[r2SCAN+rVV10] F-43m InP(100) on C2/m Sb2AsS2(20-1): work of separation = 0.67 J/m², shortest distance across = 2.55 Å, interface dipole = 0.22 eV
[r2SCAN+rVV10] P3121 Se(10-10) on C2/c SrSiO3(11-1): work of separation = 0.26 J/m², shortest distance across = 2.47 Å, interface dipole = -0.04 eV
[r2SCAN+rVV10] PdGa (100) (P213) on top of RuAl (100) (Pm-3m): work of separation = 4.62 J/m², shortest distance across = 2.47 Å, contact potential = 0.03 eV
[r2SCAN+rVV10] TiW (110) (Fd-3m) [bcc (110)] on top of CaTiO3 (001) (Pnma) (remark: this method failed a lab check: work of separation): work of separation = 2.26 J/m²
[r2SCAN+rVV10] B-terminated NbB2 (0001)/Ag (001) interface: work of separation = 2.45 J/m², work of adhesion (at most twice the metal's surface energy) = 2.45 J/m², contact angle = 27 degrees, spacing = 2.23 Å
[r2SCAN+rVV10] CdTe (110) (F-43m) on top of GaSe (0001) (P63/mmc): work of separation = 0.171 J/m², shortest distance across = 3.76 Å, interface dipole = 0.0531 eV
[r2SCAN+rVV10] Fd-3m ZnCr2O4(111) on 4H SiC(10-10): work of separation = 2.63 J/m², shortest distance across = 1.58 Å, interface dipole = -0.644 eV
[r2SCAN+rVV10] LaS (100) (Fm-3m) on top of TiN (100) (Fm-3m): work of separation = 1.17 J/m², shortest distance across = 2.67 Å, contact potential = -0.779 eV
[r2SCAN+rVV10] Im-3m Li(111) on P-3m1 Ta2C(0001), fit 4: work of separation = 2.36 J/m², shortest distance across = 2.93 Å, contact potential = -2.18 eV
[r2SCAN+rVV10] WB (112) (I41/amd) on top of YMg (100) (Pm-3m): work of separation = 3.16 J/m², shortest distance across = 2.44 Å, contact potential = 1.83 eV
[r2SCAN+rVV10] GaP (110) (F-43m) on top of SrTiO3 (110) (Pm-3m): work of separation = 1.26 J/m², shortest distance across = 1.97 Å, interface dipole = 1.72 eV
[r2SCAN+rVV10] Ag (111) (Fm-3m) on top of BaMg2As2 (10-11) (P-3m1), coincidence cell 3 (remark: this method failed a lab check: work of separation): work of separation = 0.934 J/m²
[r2SCAN+rVV10] IrSi (011) (Pnma) on top of SnO2 (101) (P42/mnm) (remark: this method failed a lab check: work of separation): work of separation = 2.13 J/m²
[r2SCAN+rVV10] RuAs2 (101) (Pnnm) on top of Te (10-10) (P3121): work of separation = 1.30 J/m², shortest distance across = 2.59 Å, interface dipole = 0.26 eV
[r2SCAN+rVV10] PbTe (110) (Fm-3m) on top of SmSF (001) (P4/nmm): work of separation = 0.40 J/m², shortest distance across = 3.03 Å, interface dipole = -0.27 eV
[r2SCAN+rVV10] Co (0001) (P63/mmc) on top of BN (0001) (P63/mmc), coincidence cell 2 (remark: this method failed a lab check: work of separation): work of separation = 0.446 J/m²
[r2SCAN+rVV10] corundum-structured Al2O3 (0001)/Cu (111) interface (remark: this method failed a lab check: a work of adhesion's change between two substrates): work of separation = 1.12 J/m², work of adhesion (at most twice the metal's surface energy) = 1.12 J/m², contact angle = 113 degrees; vs experiment: Cu on Al2O3 (a-Al2O3): work of adhesion 0.49 J/m² (liquid metal)
[r2SCAN+rVV10] Dy (10-10) (P63/mmc) on top of CaHCl (001) (P4/nmm) (remark: this method failed a lab check: work of separation): work of separation = 0.430 J/m²
[r2SCAN+rVV10] Ta2GaC (0001) (P63/mmc) on top of ScPd3 (111) (Pm-3m): work of separation = 4.42 J/m², shortest distance across = 2.56 Å, contact potential = 0.502 eV
[r2SCAN+rVV10] InSb (110) (F-43m) on top of Sc2S3 (001) (Fddd): work of separation = 0.327 J/m², shortest distance across = 2.71 Å, interface dipole = -0.115 eV
[r2SCAN+rVV10] Ba2Nb5O9 (001) (P4/mmm) on top of Sr2Ge (001) (Pnma) (remark: this method failed a lab check: work of separation): work of separation = 1.96 J/m²
[r2SCAN+rVV10] ZnGa2S4 (100) (I-4) on top of AlSb (110) (F-43m): work of separation = 0.57 J/m², shortest distance across = 2.24 Å, interface dipole = 1.30 eV
[r2SCAN+rVV10] TiH2 (101) (I4/mmm) on top of RbDyS2 (0001) (R-3m) (remark: this method failed a lab check: work of separation): work of separation = 0.28 J/m²
[r2SCAN+rVV10] HgCdTe2 (001) (P-4m2) [zincblende (100)] on top of YF3 (010) (Pnma): work of separation = 0.22 J/m², shortest distance across = 2.79 Å, interface dipole = 0.00 eV
[r2SCAN+rVV10] P63cm YInO3(11-20) on F-43m ZnSe(110): work of separation = 0.777 J/m², shortest distance across = 1.96 Å, interface dipole = -0.899 eV
[r2SCAN+rVV10] Ca3SiO (001) (Pnma) on top of InSb (110) (F-43m): work of separation = 1.25 J/m², shortest distance across = 2.77 Å, interface dipole = -2.16 eV
[r2SCAN+rVV10] MoS2 (0001) (R3m) on top of CsO (010) (Immm): work of separation = 0.45 J/m², shortest distance across = 3.28 Å, interface dipole = 2.45 eV
[r2SCAN+rVV10] I4/mcm Mo2B(101) on P21 Te2O5(001) (remark: this method failed a lab check: work of separation): work of separation = 2.73 J/m²
[r2SCAN+rVV10] I4/mmm Na4OI2(001) on I-42d AgInTe2(001): work of separation = 0.167 J/m², shortest distance across = 3.30 Å, interface dipole = -0.271 eV
[r2SCAN+rVV10] SnSe (100) (Pnma) on top of MoTe2 (0001) (P63/mmc): work of separation = 0.391 J/m², shortest distance across = 3.63 Å, interface dipole = -0.00509 eV
[r2SCAN+rVV10] K2PtS2 (011) (Immm) on top of InP (100) (F-43m), coincidence cell 2: work of separation = 0.499 J/m², shortest distance across = 2.62 Å, interface dipole = -1.67 eV
[r2SCAN+rVV10] FeSe2 (001) (Pnnm) on top of Au2O3 (010) (Fdd2): work of separation = 1.75 J/m², shortest distance across = 1.89 Å, interface dipole = -1.51 eV